First-principles data

hexagonal LaNi5Sn [P6_3/mmc] | r²SCAN | slope of ln(magnetic moment) vs. ln(volume) 2.93 | bulk modulus −V(∂P/∂V) 138 GPa
coesite (SiO2) [C2/c], +2.4% biaxial strain in the (100) plane | HSE06 | calculated band gap 7.49 eV [measured: unstrained SiO2 (quartz, P3121): band gap = 9.0 eV (approximate)]
TiWMoSi6 [Fmm2] | PBEsol | E_f -0.53 eV atom⁻¹
orthorhombic Ba3NbOP3(011) surface [Pnma], BaP termination above BaP and NbO, from the bulk band edges | HSE06 | surface ionisation energy 3.71 eV